Computed values

Ga2TlRbBr8 [R-3] was studied in r2SCAN+rVV10, where its Ga-site V_zz equals -0.91 ×10²¹ V/m², its (V_xx − V_yy)/V_zz at the Ga site equals 0.00, its magnitude of e²qQ/h at the Ga site equals 3.76 MHz and its highest Ga NQR frequency equals 1.88 MHz.
Within r2SCAN meta-GGA, amorphous Co83Nb12Ta5 (remark: a learned potential made the glass; some cells are partly ordered) is found to have a c_v (harmonic, 100 K) of 0.208 J g⁻¹ K⁻¹, a c_v (harmonic, 150 K) of 0.274 J g⁻¹ K⁻¹, a c_v (harmonic, 200 K) of 0.307 J g⁻¹ K⁻¹, a c_v (harmonic, 250 K) of 0.325 J g⁻¹ K⁻¹, a c_v (harmonic, 300 K) of 0.335 J g⁻¹ K⁻¹ and a c_v (harmonic, 400 K) of 0.346 J g⁻¹ K⁻¹.
Co5CrAs [P4/mmm] was studied in r2SCAN + SOC, where its orbital moment of Cr for c-axis magnetisation equals -0.006 Bohr magnetons and its Cr orbital moment for magnetization along the a axis equals 0.001 Bohr magnetons.
Within r2SCAN meta-GGA, largely disordered LuNi on an Al2O3 substrate (remark: a learned potential made the glass; this method failed its lab check) is found to have an eWF of 3.088 eV.
BiCdNa [F-43m] was studied in r2SCAN+rVV10, where its ΔH_f equals -0.29 eV atom⁻¹.
Cu3Ba2P4 [Ibam] was studied in r2SCAN meta-GGA, where its incompressibility equals 74 GPa.
Within HISS, AuSi4Sb2 [C2/m] (+2% (001) biaxial strain) is found to have a density of states N(E) averaged over approximately E_F ± 0.2 eV of 0.250 states/eV per atom, an energy difference ΔE with respect to the unstrained lattice of 8.611 meV atom⁻¹ and an average in-plane stress (σ_xx + σ_yy)/2 (tensile > 0) of 2.987 GPa.
Within r2SCAN+rVV10, InCl3 [C2/m] is found to have an energy of exfoliation of 11.0 meV/Å^2, a layer exfoliation energy (ΔE_exf) of 49 meV atom⁻¹, a monolayer ionization energy of 8.54 eV and a monolayer EA of 3.91 eV.
ThSi [Pnma] was studied in PBEsol + SOC, where its superconducting gap Δ equals 0.074 meV, its λ_L equals 96 nm, its coherence length in the superconducting state equals 550 nm, its renormalized Sommerfeld coefficient γ_0(1 + λ_ep) equals 4.7 mJ/(K² mol of formula units), its total density of states at E_F (spin up + spin down) equals 0.69 per eV per atom and its intraband plasma frequency Ω_p equals 2.5 eV.
HgCN2 [P21/c] was studied in r2SCAN+D4, where its mass density equals 6.53 g/cm³ and its signed distance to the hull of all other phases (positive above) equals 434 meV atom⁻¹.
Within r2SCAN+rVV10, RuBi4Cl2 [I4/m] is found to have a Ru-site V_zz of -4.05 ×10²¹ V/m², a (V_xx − V_yy)/V_zz at the Ru site of 0.00, a magnitude of e²qQ/h at the Ru site of 45.1 MHz, a highest Ru NQR frequency of 13.5 MHz, a Cl-site V_zz of 7.84 ×10²¹ V/m² and a (V_xx − V_yy)/V_zz at the Cl site of 0.96.
Within r2SCAN+rVV10, Ag3TlNa2Cl6 [C2/m] is found to have an E_hull of 41 meV atom⁻¹, a cohesive energy of the solid of 3.05 eV atom⁻¹, a mass density of 4.76 g/cm³ and a formation enthalpy with spin-orbit coupling of -1.200 eV atom⁻¹.